DFT results

According to r²SCAN, Mg2Hg3CdO6 (P1) has a conventional cell volume of 183.7 Å³, a number of formula units Z of 1 and a volume per atom of 15.31 Å³.

At the r²SCAN level, Cu2CdSiTe2S2 (Fmm2) shows a volume of the conventional unit cell of 745.6 Å³, a number of atoms in the cell of 32 and a volume per atom of 23.30 Å³.

According to PBEsol, Cr9Co2Ir (Immm) has a conventional cell volume (Z = 2) of 271.9 Å³ and a volume per atom of 11.33 Å³.

At the r2SCAN+rVV10 level, ScCsS2 (R-3m) shows a unit cell volume (hexagonal axes) of 306.0 Å³, a number of atoms in the cell of 12 and a volume per atom of 25.50 Å³.

At the r²SCAN level, NpCeTl2O6 (Fm-3m) shows a cell volume (Z = 4) of 650.4 Å³ and a volume per atom of 16.26 Å³.

According to r²SCAN, 2H-WS2 (P63/mmc) has a conventional cell volume (Z = 2) of 114.6 Å³.

At the r2SCAN+rVV10 level, VNbCs2Br6 (P-3m1) shows a volume of the unit cell (Z = 1) of 310.3 Å³.

At the PBE level, AlInTi4C2 (P-6m2) shows a unit cell volume of 116.7 Å³ and a number of formula units Z of 1.

At the r²SCAN level, mercurous sulphate (I-4m2) shows a unit cell volume of 259.6 Å³ and a number of atoms in the cell of 14.

At the PBEsol level, ZnMgO2 (R-3m) shows a conventional cell volume (hexagonal axes, 12 atoms) of 114.5 Å³ and a volume per atom of 9.540 Å³.

According to LDA, hexagonal gallium(II) telluride (P63/mmc) has a unit cell volume of 230.3 Å³, a number of formula units Z of 4 and a volume per atom of 28.79 Å³.

At the PBEsol level, Al5Co (R-3c) shows a unit-cell volume (hexagonal axes) of 513.3 Å³, a number of formula units Z of 6 and a volume per atom of 14.26 Å³.